[r2SCAN meta-GGA] Hf3Cu4Si2 (P-62m, no. 189): unscreened intraband plasma energy = 2.47 eV, minimum principal-axis bare plasma energy ħω_p,min = 2.42 eV, lowest-energy plasmon = 17.08 eV, percentage of solar radiation absorbed by an opaque slab = 48 %, visible light transmittance of a 10 nm film = 20 %, spectral width of the hyperbolic regime = 0.00 eV